1. MnPtH6 [#148]: hybrid DFT (HSE06) unit-cell volume (hexagonal axes) 207.6 Å³, number of atoms in the cell 24
2. W4Tc [#131]: DFT (r2SCAN) cell volume V 629.6 Å³, number of atoms in the cell 40
3. Sr2TeBr2 [#166]: rVV10 conventional cell volume (hexagonal axes) 554.2 Å³, number of atoms in the cell 15
4. Al2MoO6 [#136]: DFT (r2SCAN) volume of the unit cell (Z = 2) 172.4 Å³, volume per atom 9.580 Å³
5. Cu2HgSnS4 [#121]: DFT-PBE unit cell volume (Z = 2) 352.4 Å³
6. BaGeP2 [#92]: DFT (r2SCAN) cell volume V (Z = 16) 1671 Å³
7. CuCr5S8 [#216]: DFT (r2SCAN) cell volume V (56 atoms) 985.0 Å³, volume per atom 17.59 Å³
8. rocksalt HfN: DFT-PBE unit cell volume (8 atoms) 94.14 Å³
9. Y2ZnAl [Fm-3m]: PET-OMAD-S (machine-learned potential) volume of the conventional unit cell 358.2 Å³, number of atoms in the cell 16, volume per atom 22.39 Å³
10. Na2SrBr4 [#12]: DFT-PBEsol conventional cell volume (14 atoms) 446.5 Å³, volume per atom 31.89 Å³
11. Ga3Al2N4Sb [#8]: PET-OMat-S (machine-learned potential) cell volume 274.5 Å³, number of formula units Z 2
12. Hf2TaC3 [#164]: DFT-PBEsol unit cell volume (6 atoms) 70.49 Å³